Simulation summary

Calculations on Sm7VO4Se8 (space group #55) with r2SCAN yield a mean field temperature without 4f moments of 18 K, a Curie Weiss temperature without 4f moments of 18 K, a magnon bandwidth of 9.5 meV, a spin wave stiffness of 2.0 meV Å² and an exchange stiffness of 0.00 pJ/m.